DFT results

PtGeSe (Pca21), I on Se's site | HSE06 hybrid DFT (remark: further charges may be stable) | (+1/0) level relative to the valence band maximum 0.85 eV | (+1/0) level's depth below the conduction band minimum 0.00 eV
cubic Y$_2$O$_3$, (V$_{O}$ + Ca$_{Y}$) complex | r2SCAN meta-GGA | lowest energy found at a separation of 4.19 Å relative to the nearest-neighbor pair (charge state +1) 0.44 eV | lowest energy found at a separation of 4.33 Å relative to the nearest-neighbor pair (charge state +1) 0.35 eV | lowest energy found at a separation of 4.72 Å relative to the nearest-neighbor pair (charge state +1) 0.36 eV
amorphous 62.5ZnO·25In2O3·12.5SnO2 | r2SCAN+rVV10 (remark: a learned potential made the glass) | harmonic vibrational heat capacity per unit mass at 500 K 0.471 J/g·K | harmonic vibrational heat capacity per unit mass at 600 K 0.484 J/g·K
DyPSe3S (P-1, triclinic), N(S), in the growth that favours it most | r2SCAN+rVV10 with HSE06 band edges | formation energy ΔE$_f$ with the Fermi level at the center of the bandgap 1.56 eV
TiBa$_2$S$_4$ (P2$_1$/m), Ti$_{i}$ | HSE06 hybrid DFT | (+1/0) level relative to the valence band maximum 2.78 eV | (+1/0) level's depth below the conduction band minimum 0.52 eV
Cd$_2$Ba$_2$As$_3$ (C2/m), V$_{As}^{0}$ (8-fold site), 42-atom supercell | r2SCAN meta-GGA | average outward displacement of the defect's nearest neighbors -0.096 angstrom | max. displacement of host atoms 0.165 angstrom
cubic MgAg(100) grown on rhombohedral Ni$_3$Se$_2$(10$\bar{1}$1) | r2SCAN+rVV10 | work of interfacial separation 1.48 J/m^2 | shortest distance across the interface 2.51 angstrom | ΔΦ (film relative to the substrate) -1.09 eV
Ni$_3$GeTe$_2$ (P6$_3$/mmc) | r2SCAN+rVV10 | calculated band gap of the monolayer 0.00 eV
Mn$_3$VZr$_2$ (R$\bar{3}$m) | r2SCAN meta-GGA | absorption cross section per unit volume of a small sphere in water from 400 to 700 nm 13 μm²/μm³ | absorption cross section per unit volume of a small sphere in water from 700 to 1350 nm 4.9 μm²/μm³
Rh$_3$Co$_3$Mo$_2$ (Pm) | r2SCAN meta-GGA | modulus of rigidity 120 GPa | Young's modulus (Y) 309 GPa | Poisson's coefficient ν 0.29 | volumetric mass density 10.8 g/cm3 | hydrostatic bulk modulus 249 GPa | elastic anisotropy index Aᵁ 0.20
γ-TaON, H$_{i}$, in the growth limit that most favours this defect | r2SCAN with HSE06 band edges | formation energy ΔE$_f$ with the Fermi level at the center of the bandgap 0.39 eV
Pd$_3$Sc$_2$Mg (P4/mmm), P = 10 GPa | HSE06 hybrid DFT | lowest zone-center optical phonon frequency (negative if imaginary) 94.31 cm^-1
TiSrO$_3$ (R3c) | DFT (PBEsol) | lowest zone-center optical phonon frequency (negative if imaginary) 22.01 cm^-1 | average electronic part of the relative permittivity 6.142 | orientationally averaged refractive index in the long-wavelength limit 2.478 | Δn (n$_e$ − n$_o$) -0.033 [expt.: TiSrO3 (Pm-3m): refractive index = 2.41 (visible light); TiSrO3 (perovskite, Pm-3m): electronic permittivity = 5.2; TiSrO3 (phase not stated): size of the birefringence = 0.001 (single crystal, 99% 18O-substituted, ferroelectric, approximate low-temperature maximum, zero field, rotating analyzer)]
Ca4MgZn2 (R-3m) | r2SCAN meta-GGA | n(Zn 3d) per atom summed over filled states 10 | Zn 3d-band center vs. E$_F$ (occupied states) -7.11 eV
HfZrFeIr (F-43m) | r2SCAN meta-GGA | imaginary part of the interband dielectric function at 3 eV 16 | imaginary part of the interband dielectric function at 5 eV 12
ZrSrF$_6$ (Cmme), using the BaZrF$_6$ cell parameters | HSE06+BSE | ground-state direct-exciton binding energy 2.477 eV | E$_X$ (lowest bright state) 6.442 eV | RI at 589 nm (incl. excitons) 1.603
Cr$_4$MnCoS$_8$ (F$\bar{4}$3m) | r2SCAN shifted to the HSE06 gap | zero-frequency electronic refractive index 2.87 | high-frequency dielectric constant 8.22 | refractive index n (λ = 589 nm) 3.44 | photon energy hν at the 1 per micron onset of direct absorption 2.31 eV | calculated excess of the optical onset over the energy gap 0.34 eV | photon energy hν at the 10 per micron onset of direct absorption 2.40 eV
TiCoZn2 (Pmmn) | r2SCAN meta-GGA | principal EFG component V$_{zz}$ at the Ti site 3.03 ×10²¹ V/m² | EFG asymmetry parameter η at the Ti site 0.73 | absolute value of the nuclear quadrupole coupling constant of titanium 18.1 MHz | highest NQR transition frequency for Ti 3.66 MHz | principal EFG component V$_{zz}$ at the Co site 2.54 ×10²¹ V/m² | EFG asymmetry parameter η at the Co site 0.60
NiY$_2$Sb$_2$ (P$\bar{4}$m2) | r2SCAN meta-GGA | enthalpy of formation -1.13 eV per atom
Cd$_4$TeSe$_3$ (Pmm2) | an optimally tuned hybrid (PBE-based, with a spin-orbit correction) | excess of the minimum direct energy gap over E$_g$ as predicted by the optimally tuned hybrid 0.00 eV
rock-salt LiCl (Fm$\bar{3}$m) | r2SCAN+D4 | enthalpy of formation -2.11 eV per atom [expt.: formation enthalpy = -408.6 kJ/mol (298 K)]
perovskite ErLaO$_3$ | r2SCAN meta-GGA (remark: 4f levels left out) | E_above_hull 4 meV/atom | volumetric mass density 7.89 g/cm3
NpY$_2$Cs$_3$S$_6$ (C2/m) | r2SCAN+rVV10 | volume per atom 29.2 A^3/atom
cubic Cu$_2$O$_4$Se | r2SCAN meta-GGA | enthalpy of formation -0.78 eV per atom